DFT results

triclinic Mn5In3O12 in P1 / r²SCAN+U / saturation magnetization: 1.10 T / electron spin polarisation at εF: 100 %
tetragonal PdPt5Cu4 in P4/mmm / DFT (r2SCAN) / saturation magnetization: 0.028 T / electron spin polarisation at εF: -9 %
monoclinic Ac5Pu2S12 in C2/m / r²SCAN+rVV10 / saturation magnetization: 0.021 T
Al19CrO30 in P1 / r²SCAN+U / saturation magnetization: 0.082 T
tetragonal LaNi12 in I4/mmm / DFT (r2SCAN) / saturation magnetization: 0.52 T / electron spin polarisation at εF: -70 %
cubic Co5AuS8 in F-43m / DFT (r2SCAN) / saturation magnetization: 0.11 T / electron spin polarisation at εF: 93 %
rhombohedral RbTl2UCl6 in R3 / r²SCAN+U / saturation magnetization: 0.096 T
tetragonal Ba3GaO5 in I4/mcm / DFT (r2SCAN) / saturation magnetization: 0.075 T / electron spin polarisation at εF: -100 %